TiNb₃Ga₄ (space group Pmn2₁, #31); r2SCAN meta-GGA; hull distance 110 meV per atom; cohesive energy 4.77 eV per atom; density of states at the Fermi energy 0.40 per eV per atom; unrenormalized Sommerfeld coefficient γ0 7.52 mJ/(mol K²); calculated density 7.77 g/cm3
Sc3IrSi3 (space group C2/m); r2SCAN meta-GGA; hull distance 37 meV per atom; cohesive energy 5.75 eV per atom; density of states at the Fermi energy 0.45 per eV per atom; unrenormalized Sommerfeld coefficient γ0 7.35 mJ/(mol K²); calculated density 5.61 g/cm3; formation energy with SOC -0.999 eV per atom
Ru₁₂Zn₂P₇ (space group P6̄, #174); r2SCAN meta-GGA; hull distance 5 meV per atom; cohesive energy 5.36 eV per atom; density of states at the Fermi energy 0.34 per eV per atom; unrenormalized Sommerfeld coefficient γ0 16.8 mJ/(mol K²); calculated density 9.04 g/cm3
a-Se₀.₆₂As₀.₁₇Ge₀.₁₁Si₀.₁; r2SCAN+rVV10 (remark: a learned potential made the glass); vibrational entropy (300 K) 4.64 k_B per atom; E_ZPE 31.6 meV per atom
MoPt₃ (space group Pm3̄m, #221), ε_biax = +0.75% in the (001) plane; PBEsol+DMFT; Sommerfeld coefficient γ 22.668 mJ/(mol K²)
Ca3Pt2In3 (space group P-62m); r2SCAN meta-GGA; hull distance 96 meV per atom; cohesive energy 3.86 eV per atom; density of states at the Fermi energy 0.63 per eV per atom; unrenormalized Sommerfeld coefficient γ0 11.84 mJ/(mol K²); calculated density 7.28 g/cm3; formation energy with SOC -0.735 eV per atom
YInGe (space group Cmcm); r2SCAN meta-GGA; hull distance 62 meV per atom; cohesive energy 4.10 eV per atom; density of states at the Fermi energy 0.31 per eV per atom; unrenormalized Sommerfeld coefficient γ0 2.22 mJ/(mol K²); calculated density 6.65 g/cm3
SrLaAl₃O₇ (space group Cmm2, #35); r2SCAN meta-GGA; 50 K vibrational entropy 14 J/(mol K); 100 K vibrational entropy 55 J/(mol K); 200 K vibrational entropy 143 J/(mol K); 298 K vibrational entropy 218 J/(mol K); 600 K vibrational entropy 390 J/(mol K); 1000 K vibrational entropy 533 J/(mol K)